## Rb3FeO3 (C2/m), at 300 K
r2SCAN+U results
frequency below which phonons contribute 50% of κL: 37 cm^-1
frequency below which phonons contribute 90% of κL: 277 cm^-1

## Ba3SrCa2Te6 (C2/m), at 600 K
r2SCAN+rVV10 results
frequency below which phonons contribute 50% of κL: 41 cm^-1
frequency below which phonons contribute 90% of κL: 82 cm^-1

## InB5O8(OH)2 (C2), at 600 K
r2SCAN results
frequency below which phonons contribute 50% of κL: 99 cm^-1
frequency below which phonons contribute 90% of κL: 359 cm^-1

## BaY2Te4 (Cmcm), at 300 K
r2SCAN+rVV10 results
frequency below which phonons contribute 50% of κL: 42 cm^-1
frequency below which phonons contribute 90% of κL: 114 cm^-1

## CsMn(CN)3 (Fm-3m), at 300 K
r2SCAN results
frequency below which phonons contribute 50% of κL: 116 cm^-1

## orthorhombic perovskite scandium orthoaluminate, at 600 K
r2SCAN results
frequency below which phonons contribute 50% of κL: 114 cm^-1
frequency below which phonons contribute 90% of κL: 427 cm^-1

## 2H-lanthanum(II) bromide, at 600 K
r2SCAN+rVV10 results
frequency below which phonons contribute 50% of κL: 41 cm^-1
frequency below which phonons contribute 90% of κL: 86 cm^-1

## SrLaCuS3 (Pnma), at 600 K
r2SCAN results
frequency below which phonons contribute 50% of κL: 46 cm^-1
frequency below which phonons contribute 90% of κL: 95 cm^-1